DFT results

Within HISS, a (10-11)-oriented rhombohedral Ni4Zn surface [R-3m, #166] (6.5 Å thick layer) (remark: doubtful: it includes the strain energy of another functional's geometry) is found to have a surface formation energy of 1.0 J/m2.
The (11-20) surface of CaZnSbH [R-3m] (10.8 Å film) was studied in DFT-PBEsol, where its surface formation energy equals 0.6 J/m2.
The (20-21) surface of GdCuIn [P-62m] was studied in DFT-r2SCAN, where its surface formation energy equals 1.2 J/m2.
Within DFT-r2SCAN, the (10-13) surface of Y2BiSe [P63/mmc] is found to have a surface formation energy of 0.8 J/m2.
Within DFT-r2SCAN, a (010)-oriented orthorhombic BiGaO3 surface [Pcca, #54] is found to have a surface formation energy of 0.6 J/m2.
Within DFT-r2SCAN, a (100)-oriented orthorhombic Na2Se2O7 surface [Fdd2, #43] is found to have a surface formation energy of 0.2 J/m2.
Within DFT-r2SCAN, a (102)-oriented tetragonal HgAl2SnAs4 surface [I-42m, #121] is found to have a surface formation energy of 0.6 J/m2.
Within DFT-r2SCAN, a (10-1)-oriented triclinic Rb4HfO4 surface [P-1, #2] is found to have a surface formation energy of 0.3 J/m2.
Within DFT-PBEsol, the (110) surface of CoPd6AuSe4S4 [P-4] is found to have a surface formation energy of 0.7 J/m2.
Within DFT-r2SCAN, a (101)-oriented tetragonal Ag2BeGeSe4 surface [I-4, #82] is found to have a surface formation energy of 0.4 J/m2.
Within DFT-r2SCAN, a (010)-oriented orthorhombic Mn6Co5Ga surface [Cmmm, #65] (6.0 Å thick layer) is found to have a surface formation energy of 2.5 J/m2.
Within r²SCAN+rVV10, the (10-10) surface of In2BiSe [P-3m1] is found to have a surface formation energy of 0.5 J/m2.